First-principles data

Formula & Space group & Method & Remark & Energy of formation [eV/atom] \\
\hline
Sc-Rh-Pd compound Sc$_{5}$RhPd$_{4}$ & P4/mmm & LAK & doubtful: it includes the strain energy of another functional's geometry & -0.85 \\